First-principles data

monoclinic BeSc2Si (space group P21/m) by DFT-r2SCAN => total magnetic moment per atom 0.14 Bohr magnetons per atom
rhombohedral CdK6Pb6Tl6 (space group R-3) by DFT-r2SCAN => total magnetic moment per atom 0.00 Bohr magnetons per atom
orthorhombic Al2Fe3Mn (space group Cmmm), at 8 GPa by TASK => total magnetic moment per atom 1.49 Bohr magnetons per atom
orthorhombic Pt4RhV (space group Cmc21) by DFT-r2SCAN => total magnetic moment per atom 0.01 Bohr magnetons per atom
rhombohedral Cd3F12PuTl2 (space group R-3m) by r2SCAN+U => total magnetic moment per atom 0.22 Bohr magnetons per atom
orthorhombic FeHoO3 (space group Pnma) by r2SCAN+D3 (remark: in its own antiferromagnetic order; 4f moments left out) => total magnetic moment per atom 0.00 Bohr magnetons per atom; vs measured: saturation moment per atom = 0.0082 μB (orthoferrite, in a saturating field, weak ferromagnetic moment of canted antiferromagnet)
Sr12Ta7IO32 (space group P1) by DFT-HSE06 => total magnetic moment per atom 0.00 Bohr magnetons per atom
tetragonal Ba2IrO4 (space group I4/mmm) by DFT-r2SCAN => total magnetic moment per atom 0.13 Bohr magnetons per atom
Ba2SrRuO6 (space group I4/m) by DFT-PBEsol => total magnetic moment per atom 0.20 Bohr magnetons per atom
La2CuAlO6 (space group R-3) by r2SCAN+U => total magnetic moment per atom 0.00 Bohr magnetons per atom
hexagonal O8V3Zn2 (space group P63mc) by r2SCAN+U => total magnetic moment per atom 0.23 Bohr magnetons per atom
monoclinic Au2O4Zn (space group C2/m) by DFT-r2SCAN => total magnetic moment per atom 0.00 Bohr magnetons per atom
monoclinic HfLaO6Sb (space group C2) by r2SCAN+rVV10 => total magnetic moment per atom 0.00 Bohr magnetons per atom
monoclinic Cr2MgTe5Zr (space group Cm) by r2SCAN+rVV10 (remark: the magnetic order is undecided) => total magnetic moment per atom 0.84 Bohr magnetons per atom
tetragonal BeSe2Zn (space group P-4m2) by DFT-r2SCAN => total magnetic moment per atom 0.00 Bohr magnetons per atom
Sr2CaRhO6 (space group Fm-3m) by DFT-r2SCAN => total magnetic moment per atom 0.00 Bohr magnetons per atom